First-principles data

Task: estimate the r2SCAN+rVV10 result for TiMoReSe6 (space group Cm).
Answer: unit cell volume (18 atoms) 375.2 Å³

Q: What does r²SCAN give for Sc₂MnGe₂ (space group P4/mbm) (remark: not the ground state)?
A: The cell volume (10 atoms) is 182.7 Å³.

Task: estimate the MACE-MPA-0 (machine-learned potential) result for Y₂Ti₂O₃S₃ (space group P4̄m2).
Answer: cell volume V 177.6 Å³ and number of atoms in the cell 10

Q: What does r²SCAN give for Ta4Ni17Te4 (space group P4mm)?
A: The cell volume V (Z = 1) is 360.8 Å³.

Task: estimate the r2SCAN+D3(BJ)-ATM result for In₃GaBi₄ (space group I4̄2m).
Answer: conventional cell volume 581.1 Å³ and number of atoms in the cell 16

Task: estimate the MACE-MPA-0 (machine-learned potential) result for Ti₂Mo₂CN₃ (space group Imm2).
Answer: unit cell volume (Z = 2) 160.8 Å³

Q: What does LDA give for Ga₂CuAgO₄ (space group P6̄m2)?
A: The unit cell volume is 89.44 Å³ and the number of formula units Z is 1.

Q: What does HSE give for Ba₇W₄O₁₉ (space group C2/m)?
A: The cell volume is 892.2 Å³ and the number of formula units Z is 2.